formula & symmetry & case & functional & result \\
\hline
Ta2Se3 & P21/m & -2.4% biaxial strain in the (100) plane & DFT-r2SCAN & calculated bandgap 0.00 eV \\
SeS & C2, monoclinic & - & r2SCAN+rVV10 and r2SCAN & elastic tensor component C11 17.3 GPa; elastic tensor component C12 2.0 GPa; elastic tensor component C13 14.2 GPa; elastic tensor component C22 31.5 GPa; elastic tensor component C23 -1.7 GPa; elastic tensor component C33 20.6 GPa \\